DFT results

According to r2SCAN+rVV10, Nb2Se9 (space group P-1) has a magnetic moment of 0.00 μB per formula unit. At the r2SCAN+U level, NiIn2O5 (space group Cmcm) shows a total magnetic moment per formula unit of 0.00 μB. At the r2SCAN level, CeV4O12 (space group I41/acd) shows a magnetic moment per formula unit of 0.00 μB. At the PBEsol level, Sr2NiSO6 (space group I4/m) (remark: another spin order may be lower) shows a net magnetic moment of 2.0 μB per formula unit. At the LDA level, RbMnSe2 (space group I-4m2) shows a magnetic moment of 3.97 μB/formula unit. According to r2SCAN+rVV10, CsGaSe2-mC64 has a total spin moment per formula unit of 0.00 μB. At the r2SCAN level, 1T-vanadium disulfide (space group P-3m1) shows a total spin moment of 0.99 μB/formula unit. At the r2SCAN level, Hf2BC (space group Cmcm) shows a net moment per formula unit of 0.00 μB.